Computed values

Crystal & Symmetry & Method & Result \\
\hline
orthorhombic Ag1 Mn1 S4 Sn1 & Imma, orthorhombic & DFT (r2SCAN) & electron DOS mass m$_{de}$ 0.84 m₀; effective DOS N$_{c}$ (T = 300 K) 1.9e+19 per cm³; energy separation to the next conduction band of the same spin 1.05 eV; hole effective mass m$_{h}$* 1.2 m₀; hole DOS mass m$_{dh}$ 2.7 m₀; N$_{v}$ at room temperature 1.1e+20 per cm³ \\
tantalum chromium tungsten nitride Ta$_{4}$CrW$_{3}$N$_{4}$ & I4mm, no. 107 & PBEsol+DMFT & largest long-lived d-shell local moment in the paramagnetic state 0.134 Bohr magnetons; maximum instantaneous local moment of a d shell 1.842 Bohr magnetons; quasiparticle mass renormalization 1.057 \\
Na2Ga2GeS6 & Fdd2 & r2SCANh & E$_{form}$ -1.0 eV per atom \\
ZrTaSn intermetallic & P4/nmm, no. 129 & hybrid DFT (HSE06) & calculated band gap E$_{g}$ 0.0 eV \\